[PET-OMat-S (machine-learned potential)] As1 Cu3 Te4 [Pm]: conventional cell volume (Z = 1) = 218.5 Å³, volume per atom = 27.31 Å³
[r²SCAN+D3(BJ)] S1 Se5 W3 [Cm]: volume of the unit cell = 363.2 Å³, number of formula units Z = 2, volume per atom = 20.18 Å³
[DFT-PBEsol] V-Mn-Al compound V2Mn3Al [P4/mmm]: cell volume (6 atoms) = 70.96 Å³
[r²SCAN+rVV10] La3SnS (lanthanum tin sulfide) [Pm-3m]: volume of the unit cell = 161.8 Å³, number of formula units Z = 1
[SevenNet-0 (machine-learned potential)] V-Mo compound VMo2 [Cmcm] (remark: doubtful: it relaxed to a cell whose proportions differ from the given one's by over 8%): conventional cell volume (Z = 4) = 181.3 Å³, volume per atom = 15.11 Å³
[DFT-PBEsol] Ge3 Ni8 Si1 [P-6m2]: volume of the unit cell (12 atoms) = 135.2 Å³, volume per atom = 11.26 Å³
[DFT (LDA)] zinc-blende AlP [F-43m]: cell volume (Z = 4) = 160.0 Å³, volume per atom = 20.00 Å³
[RPBE] TlCr5Se8 (thallium chromium selenide) [C2/m]: unit cell volume = 639.2 Å³, number of atoms in the cell = 28, volume per atom = 22.83 Å³
[DFT-PBE] zinc-blende GaAs [F-43m]: cell volume (Z = 4) = 189.9 Å³
[PET-OMat-S (machine-learned potential)] Co-Pd compound Co4Pd3 [C2/m]: unit cell volume (14 atoms) = 181.7 Å³
[DFT-PBEsol] As2 Bi4 Ga1 In5 [C2]: cell volume = 798.7 Å³, number of formula units Z = 2, volume per atom = 33.28 Å³
[r²SCAN+D3(BJ)] In1 Sb1 Se1 Te2 [C2/m]: cell volume (Z = 4) = 608.9 Å³, volume per atom = 30.45 Å³
[DFT (r2SCAN)] titanium disulphide [P-3m1]: unit cell volume (3 atoms) = 60.60 Å³
[r²SCAN0] BSi2As [I-42d]: unit cell volume = 256.2 Å³, number of formula units Z = 4
[r²SCAN+U+rVV10] CaMn2Cl6 [C2/m]: volume of the conventional unit cell (18 atoms) = 435.8 Å³
[DFT (r2SCAN)] YScTe (yttrium scandium telluride) [P4/nmm]: conventional cell volume = 150.5 Å³, number of formula units Z = 2
[DFT (r2SCAN)] Ti3SnN [Pm-3m]: volume of the unit cell (Z = 1) = 74.40 Å³
[DFT (LDA)] Ba-Ca compound Ba5Ca [P-62m]: unit cell volume = 303.4 Å³, number of formula units Z = 1
[PET-OMat-S (machine-learned potential)] Sr-Ca-Ga compound SrCaGa2 [Amm2]: unit cell volume = 230.5 Å³, number of formula units Z = 2
[AM05] tantalum(III) nitride [P63/mmc]: unit-cell volume = 84.83 Å³, number of formula units Z = 4, volume per atom = 10.60 Å³
[DFT (r2SCAN)] Mg4HgS5 [Cmc21]: conventional cell volume (40 atoms) = 932.4 Å³, volume per atom = 23.31 Å³
[DFT-PBEsol] anatase-type zirconium(IV) oxide: cell volume = 169.1 Å³, number of formula units Z = 4, volume per atom = 14.09 Å³
[DFT (r2SCAN)] C3 N1 Zr4 [P63/mmc]: cell volume (Z = 2) = 208.0 Å³
[r²SCAN+D3(BJ)] Mo1 S3 Se1 Ti1 [P3m1]: cell volume V (Z = 1) = 114.5 Å³